Computed values

1. Sn-on-Al or Sn-on-Ga substitutional defect at the interface of AlAs on (001) GaAs, 1.56×10¹⁴ per cm²: HSE06 ΔE$_{seg}$ (GaAs bulk → interface) -0.05 eV, ΔE$_{seg}$ (AlAs bulk → interface) 0.03 eV, solute energy within AlAs referenced to that within GaAs -0.08 eV
2. SnSe2 [I-42d]: r2SCAN+rVV10 and r2SCAN (remark: signs depend on the cell's orientation) piezoelectric strain coefficient d$_{14}$ 0.0 pC/N, piezoelectric strain coefficient d$_{36}$ 15.9 pC/N